DFT results

DFT-r2SCAN gives Na2Cd2IrO6 (C2/m) a volume of the unit cell (22 atoms) of 296.6 Å³.

DFT-r2SCAN predicts that intermetallic ScPtSn (No. 62) has a volume of the unit cell of 238.4 Å³ and a number of formula units Z of 4.

DFT-r2SCAN gives SrCuPuS3 (strontium copper plutonium sulfide) (No. 63) a volume of the unit cell (Z = 4) of 543.4 Å³.

DFT-HSE06 predicts that AlSeTe3TlZn (No. 1) has a volume of the unit cell (Z = 1) of 219.4 Å³.

DFT-r2SCAN gives K5Ni2O6 (potassium nickel oxide) (No. 12) a volume of the unit cell (26 atoms) of 496.9 Å³.

DFT-r2SCAN gives intermetallic ScTaRu2 (No. 225) a volume of the unit cell of 253.4 Å³ and a number of atoms in the cell of 16.

DFT-r2SCAN gives F5KLiORbTi (No. 44) a volume of the unit cell of 268.9 Å³ and a number of atoms in the cell of 20.

DFT (LDA) gives AgAlTe2 (Amm2) a volume of the unit cell of 204.7 Å³ and a number of formula units Z of 2.

DFT-PBEsol predicts that Ag3TlGa2Se6 (silver thallium gallium selenide) (No. 82) has a volume of the unit cell of 1230 Å³, a number of formula units Z of 4 and a volume per atom of 25.63 Å³.

r²SCAN+rVV10 predicts that K5Ba2P3 (potassium barium phosphide) (No. 194) has a volume of the unit cell of 660.0 Å³ and a number of formula units Z of 2.

r²SCAN+rVV10 gives CaHgMo2O8 (calcium mercury molybdenum oxide) (No. 13) a volume of the unit cell (Z = 2) of 306.7 Å³.

DFT-HSE06 gives intermetallic Ba2PdGa (No. 160) a volume of the unit cell (hexagonal axes) of 473.4 Å³ and a number of formula units Z of 3.

r²SCAN+rVV10 gives KAuPTe3 (C2/m) a volume of the unit cell of 784.6 Å³ and a number of formula units Z of 4.

DFT-PBE predicts that DyFeGe (Pnma) has a volume of the unit cell (Z = 4) of 216.6 Å³ and a volume per atom of 18.05 Å³.

r²SCAN+rVV10 predicts that CsUH2Cl8 (P-1) has a volume of the unit cell of 318.7 Å³ and a number of formula units Z of 1.

DFT-HSE06 predicts that intermetallic Mn5Fe (No. 1) has a volume of the unit cell (6 atoms) of 60.79 Å³.

DFT-r2SCAN gives intermetallic Fe2NiRh (No. 123) a volume of the unit cell (4 atoms) of 49.88 Å³ and a volume per atom of 12.47 Å³.

r²SCAN+U gives MnFeF4 (manganese iron fluoride) (No. 109) a volume of the unit cell (24 atoms) of 305.5 Å³.

DFT-r2SCAN gives Ba2NiO4 (barium nickel oxide) (No. 139) a volume of the unit cell of 203.7 Å³ and a number of formula units Z of 2.

MACE-MPA-0 (machine-learned potential) predicts that Ba2TiRuO6 (barium titanium ruthenium oxide) (No. 123) has a volume of the unit cell (Z = 1) of 133.2 Å³.

MACE-MPA-0 (machine-learned potential) predicts that intermetallic Pd9AuSn2 (No. 164) has a volume of the unit cell of 197.4 Å³, a number of formula units Z of 1 and a volume per atom of 16.45 Å³.

r²SCAN+rVV10 gives intermetallic Ni2CuAl4 (No. 160) a volume of the unit cell (hexagonal axes) of 276.1 Å³, a number of atoms in the cell of 21 and a volume per atom of 13.15 Å³.

SevenNet-0 (machine-learned potential) predicts that CuAgO (copper silver oxide) (No. 216) has a volume of the unit cell of 164.8 Å³ and a number of atoms in the cell of 12.

r²SCAN+rVV10 predicts that intermetallic Hf3Ti3Ru4Ir2 (No. 123) has a volume of the unit cell of 188.3 Å³ and a number of formula units Z of 1.

DFT-PBE predicts that CoTi (Pm-3m) has a volume of the unit cell (Z = 1) of 26.62 Å³.

GFN1-xTB (tight binding) predicts that Ge11Si5 (P3m1) has a volume of the unit cell of 375.6 Å³ and a number of formula units Z of 1.

DFT-r2SCAN gives TiMo5PtAl (Pmm2) a volume of the unit cell of 123.1 Å³, a number of atoms in the cell of 8 and a volume per atom of 15.39 Å³.

PET-OMat-S (machine-learned potential) gives PtCoCuAl2 (Cm) a volume of the unit cell of 146.1 Å³ and a number of formula units Z of 2.

r²SCANh gives YAg4Ga3(SO4)8 (C2/m) a volume of the unit cell of 1236 Å³ and a number of formula units Z of 2.

r²SCAN+rVV10 gives Ag12Cd11EuGa12Te36 (No. 8) a volume of the unit cell (144 atoms) of 4602 Å³.

r²SCAN+rVV10 predicts that BeMgP4Si2 (No. 82) has a volume of the unit cell (Z = 2) of 298.6 Å³.

PET-OMat-S (machine-learned potential) gives As3Ga2Na6P (No. 8) a volume of the unit cell of 596.6 Å³ and a number of atoms in the cell of 24.